## MgCrF6 (R-3, rhombohedral)
r2SCAN+U results
cell volume V (hexagonal axes, Z = 3): 288.0 Å³
volume per atom: 12.00 Å³

## Cd2ZnTe3 (P3m1, trigonal)
bond-order (force field) results
cell volume V (6 atoms): 190.6 Å³